Task: estimate the DFT-r2SCAN result for Y6CoTe2 [Amm2].
Answer: unit cell volume (18 atoms) 484.6 Å³